Simulation summary

ScI3 (R-3) (at 300 K) was studied in r2SCAN+rVV10, where its median velocity of phonons carrying heat along the best-conducting direction equals 1.1 km s⁻¹ and its median relaxation time of heat-carrying phonons along the highest-κ direction equals 11 ps.
Within DFT-r2SCAN, Na$_{2}$PtSe$_{2}$ (Cmc2$_{1}$, no. 36) (temp. 300 K) is found to have a median velocity of phonons carrying heat along the best-conducting direction of 2.4 km s⁻¹ and a median relaxation time of heat-carrying phonons along the highest-κ direction of 4.2 ps.
Within DFT-r2SCAN, Cu$_{2}$ZnO$_{3}$ (Pmmn, no. 59) (temp. 300 K) is found to have a median velocity of phonons carrying heat along the worst-conducting direction of 2.1 km s⁻¹ and a median τ of heat-carrying phonons along the direction of lowest κ of 45 ps.
SrAl$_{2}$Se$_{2}$S$_{2}$ (Cccm, no. 66) (temp. 600 K) was studied in r2SCAN+rVV10, where its median velocity of phonons carrying heat along the worst-conducting direction equals 1.8 km s⁻¹ and its median τ of heat-carrying phonons along the direction of lowest κ equals 6.2 ps.
Sr$_{2}$FeScO$_{5}$ (Cmc2$_{1}$, no. 36) (temp. 300 K) was studied in r2SCAN+U, where its median velocity of phonons carrying heat along the worst-conducting direction equals 2.4 km s⁻¹ and its median τ of heat-carrying phonons along the direction of lowest κ equals 8.5 ps.
Within r2SCAN+rVV10, K$_{2}$SiAs$_{2}$ (Ibam, no. 72) (temp. 300 K) is found to have a median velocity of phonons carrying heat along the worst-conducting direction of 1.4 km s⁻¹ and a median τ of heat-carrying phonons along the direction of lowest κ of 7.0 ps.
Cu2FeF6 (P21/c) (at 300 K) was studied in r2SCAN+U, where its median velocity of phonons carrying heat along the worst-conducting direction equals 1.4 km s⁻¹ and its median τ of heat-carrying phonons along the direction of lowest κ equals 6.0 ps.
Cs$_{4}$Pa$_{3}$O$_{10}$ (I4/mmm, no. 139) (temp. 300 K) was studied in DFT-r2SCAN, where its median velocity of phonons carrying heat along the best-conducting direction equals 1.9 km s⁻¹ and its median relaxation time of heat-carrying phonons along the highest-κ direction equals 6.7 ps.
CsFe$_{2}$S$_{3}$ (Cmcm, no. 63) (temp. 300 K) was studied in r2SCAN+rVV10, where its median velocity of phonons carrying heat along the worst-conducting direction equals 1.1 km s⁻¹ and its median τ of heat-carrying phonons along the direction of lowest κ equals 15 ps.
Within r2SCAN+U, NiPt$_{2}$O$_{6}$ (P$\bar{3}$1m, no. 162) (temp. 300 K) is found to have a median velocity of phonons carrying heat along the worst-conducting direction of 1.5 km s⁻¹ and a median τ of heat-carrying phonons along the direction of lowest κ of 22 ps.
Within r2SCAN+U, MnBO$_{3}$ (C2/c, no. 15) (temp. 600 K) is found to have a median velocity of phonons carrying heat along the worst-conducting direction of 2.4 km s⁻¹ and a median τ of heat-carrying phonons along the direction of lowest κ of 2.3 ps.
tavorite-type Fe(SO$_{4}$)F (C2/c, no. 15) (temp. 300 K) was studied in r2SCAN+U, where its median velocity of phonons carrying heat along the best-conducting direction equals 2.8 km s⁻¹ and its median relaxation time of heat-carrying phonons along the highest-κ direction equals 5.7 ps.
K$_{2}$MgSn$_{2}$S$_{6}$ (C2/m, no. 12) (temp. 600 K) was studied in r2SCAN+rVV10, where its median velocity of phonons carrying heat along the best-conducting direction equals 2.2 km s⁻¹ and its median relaxation time of heat-carrying phonons along the highest-κ direction equals 3.1 ps.
Within r2SCAN+U, MnSiO3 (Pbcn) (at 300 K) is found to have a median velocity of phonons carrying heat along the worst-conducting direction of 1.5 km s⁻¹ and a median τ of heat-carrying phonons along the direction of lowest κ of 1.6 ps.
CuMoO$_{4}$ (P$\bar{1}$, no. 2) (temp. 600 K) was studied in DFT-r2SCAN, where its median velocity of phonons carrying heat along the worst-conducting direction equals 1.5 km s⁻¹ and its median τ of heat-carrying phonons along the direction of lowest κ equals 2.0 ps.
Within r2SCAN+U, KFeCl3 (Pnma) (at 300 K) is found to have a median velocity of phonons carrying heat along the best-conducting direction of 1.6 km s⁻¹ and a median relaxation time of heat-carrying phonons along the highest-κ direction of 2.3 ps.
Within r2SCAN+U, O3-NaCoO$_{2}$ (temp. 600 K) is found to have a median velocity of phonons carrying heat along the best-conducting direction of 3.4 km s⁻¹ and a median relaxation time of heat-carrying phonons along the highest-κ direction of 3.5 ps.
Within r2SCAN+U, O3-NaCrO$_{2}$ (R$\bar{3}$m, no. 166) (temp. 600 K) is found to have a median velocity of phonons carrying heat along the best-conducting direction of 3.2 km s⁻¹ and a median relaxation time of heat-carrying phonons along the highest-κ direction of 2.2 ps.
Within r2SCAN+rVV10, AlPS$_{4}$ (I222, no. 23) (temp. 300 K) is found to have a median velocity of phonons carrying heat along the worst-conducting direction of 1.3 km s⁻¹ and a median τ of heat-carrying phonons along the direction of lowest κ of 4.9 ps.
Cs$_{2}$Gd$_{6}$N$_{2}$Te$_{7}$ (C2/m, no. 12) (temp. 600 K) was studied in r2SCAN+rVV10, where its median velocity of phonons carrying heat along the worst-conducting direction equals 0.95 km s⁻¹ and its median τ of heat-carrying phonons along the direction of lowest κ equals 10 ps.
Nd$_{2}$Fe$_{2}$O$_{3}$Se$_{2}$ (I4/mmm, no. 139) (temp. 600 K) was studied in DFT-r2SCAN, where its median velocity of phonons carrying heat along the best-conducting direction equals 2.0 km s⁻¹ and its median relaxation time of heat-carrying phonons along the highest-κ direction equals 1.5 ps.
Within DFT-r2SCAN, KNb$_{3}$O$_{8}$ (Cmcm, no. 63) (temp. 300 K) is found to have a median velocity of phonons carrying heat along the best-conducting direction of 2.4 km s⁻¹ and a median relaxation time of heat-carrying phonons along the highest-κ direction of 2.6 ps.
BaGa2Se4 (I422) (at 600 K) was studied in r2SCAN+rVV10, where its median velocity of phonons carrying heat along the best-conducting direction equals 1.7 km s⁻¹ and its median relaxation time of heat-carrying phonons along the highest-κ direction equals 4.7 ps.
Within r2SCAN+rVV10, SiSeS (Cmmm, no. 65) (temp. 300 K) is found to have a median velocity of phonons carrying heat along the worst-conducting direction of 1.1 km s⁻¹ and a median τ of heat-carrying phonons along the direction of lowest κ of 9.2 ps.